Computed values

RbScO2 in R-3m, at 300 K / r²SCAN / frequency below which heat is carried (50%): 89 cm-1 / frequency below which heat is carried (90%): 269 cm-1
sillenite Bi12SiO20, for T = 300 K / r²SCAN / frequency below which heat is carried (50%): 30 cm-1 / frequency below which heat is carried (90%): 263 cm-1
AgCd2AlO4 in I-42m, at 300 K / r²SCAN / frequency below which heat is carried (50%): 65 cm-1 / frequency below which heat is carried (90%): 269 cm-1
Sr3SbBO3 in P63/mmc, at 600 K / r²SCAN / frequency below which heat is carried (50%): 55 cm-1 / frequency below which heat is carried (90%): 143 cm-1
GeB4O7 in Pmn21, at 600 K / r²SCAN / frequency below which heat is carried (50%): 93 cm-1 / frequency below which heat is carried (90%): 547 cm-1
Ba2CaAl2As4 in #12, for T = 600 K / r2SCAN+rVV10 / frequency below which heat is carried (50%): 46 cm-1 / frequency below which heat is carried (90%): 130 cm-1
Ca3VN3 in Cmcm, at 300 K / r²SCAN / frequency below which heat is carried (50%): 74 cm-1 / frequency below which heat is carried (90%): 229 cm-1
MnInGaO4 in #74, for T = 300 K / r2SCAN+U / frequency below which heat is carried (50%): 62 cm-1 / frequency below which heat is carried (90%): 145 cm-1
BiMnVO5 in #2, for T = 600 K / r2SCAN+U / frequency below which heat is carried (50%): 39 cm-1 / frequency below which heat is carried (90%): 240 cm-1
Sr3WO6 in #148, for T = 300 K / r²SCAN / frequency below which heat is carried (50%): 46 cm-1 / frequency below which heat is carried (90%): 104 cm-1
Ca2Bi in #139, for T = 600 K / r2SCAN+rVV10 / frequency below which heat is carried (50%): 36 cm-1 / frequency below which heat is carried (90%): 177 cm-1
ordered Mg0.5Zn0.5S in #26, for T = 300 K / r²SCAN / frequency below which heat is carried (50%): 50 cm-1 / frequency below which heat is carried (90%): 128 cm-1
CuPtWO6 in #7, for T = 300 K / r²SCAN / frequency below which heat is carried (50%): 64 cm-1 / frequency below which heat is carried (90%): 161 cm-1
ordered Hf0.875Zr0.125O2 in #2, for T = 300 K / r²SCAN / frequency below which heat is carried (50%): 65 cm-1 / frequency below which heat is carried (90%): 194 cm-1
ZnMnSeS in R3m, at 300 K / r²SCAN / frequency below which heat is carried (50%): 43 cm-1 / frequency below which heat is carried (90%): 96 cm-1
RbCdPO4 in #11, for T = 300 K / r²SCAN / frequency below which heat is carried (50%): 38 cm-1 / frequency below which heat is carried (90%): 135 cm-1